First-principles data

We ran r2SCAN+U on VCoAs2O6 in No. 91 and found that its unit cell volume is 671.2 Å³ and its number of formula units Z is 4.